Ru-Co-Ni-Al compound Ru₂CoNiAl₄ in R3̄m, rhombohedral
functional: GGA-PBEsol
unit-cell volume (hexagonal axes, Z = 3): 296.1 Å³
volume per atom: 12.34 Å³

Ba(IO3)F in P21/c
functional: r2SCAN+rVV10
unit cell volume (24 atoms): 394.3 Å³
volume per atom: 16.43 Å³